Simulation summary

We ran r²SCAN on CdAl2GeO6 (space group C2/c) and found that its cell volume is 481.6 Å³ and its number of formula units Z is 4.
We ran GGA-PBEsol on Ag15Cd8ZnGe7BSe32 (space group P1, No. 1) and found that its cell volume is 1614 Å³ and its number of atoms in the cell is 64.
When Ta4SnAs5 (space group C2/m, No. 12) is calculated with r2SCAN+rVV10, the cell volume (Z = 16) is 3022 Å³ and the volume per atom is 18.89 Å³.
We ran GGA-PBEsol on beta-cristobalite SiO2 (space group I-42d, No. 122) and found that its cell volume (Z = 4) is 181.9 Å³.
We ran GGA-PBEsol on Hf2N2Se (space group P-3m1, No. 164) and found that its cell volume is 73.05 Å³, its number of atoms in the cell is 5 and its volume per atom is 14.61 Å³.
We ran HSE on BiTeOF7 (space group P21) and found that its cell volume (Z = 2) is 412.8 Å³.
When NaLaRu2O6 (space group I-42m, No. 121) is calculated with GGA-PBE, the cell volume is 238.9 Å³ and the number of formula units Z is 2.
We ran r²SCAN on La2NiPt3Al4 (space group P-4m2, No. 115) and found that its cell volume (Z = 1) is 191.2 Å³.